Q: What does r²SCAN and r²SCAN+rVV10 give for Bi₂Ba₂O₂S₃ in #12?
A: The max. polar LO freq. is 594 cm^-1.

Task: estimate the r2SCAN result for monoclinic SiP₂O₇.
Answer: max. polar LO freq. 1330 cm^-1

Q: What does r2SCAN give for eulytine (Bi₄Si₃O₁₂)?
A: The max. polar LO freq. is 994 cm^-1.

Q: What does r2SCAN give for cubic double perovskite UZnBa₂O₆ (remark: has imaginary modes)?
A: The max. polar LO freq. is 665 cm^-1.